formula	symmetry	theory	N(E_F) [per eV per atom]
Ca2MnNi3Ge4	P-4m2	DFT (r2SCAN)	0.48
Y3CoNi3	No. 12	DFT (r2SCAN)	0.64
Ni3Ge	No. 59	DFT (r2SCAN)	0.57
Y3Co8Al	No. 160	DFT (r2SCAN)	0.97
BaCa2Pt7B2	No. 166	DFT (r2SCAN)	0.23
Ca3AgAl8	No. 160	DFT (r2SCAN)	0.47
Y2Ag4Al3	No. 69	DFT (r2SCAN)	0.33
Sr2CuAu4Sn3	No. 115	DFT (r2SCAN)	0.33
Ac2AgIrO8	No. 2	DFT (r2SCAN)	0.082
Ba3AgPdO6	No. 167	DFT (r2SCAN)	0.38
Mg3Cu4Al2	No. 12	DFT (r2SCAN)	0.26
Sc4GeCBi	Cmcm	DFT (r2SCAN)	0.69
CrPt12Cu3	No. 123	DFT (r2SCAN)	0.91
Nb3Te2	P21/m	DFT (r2SCAN)	0.54
SrNiGa	No. 12	DFT (r2SCAN)	0.62
Mn5Fe5Si6	No. 38	DFT (r2SCAN)	0.55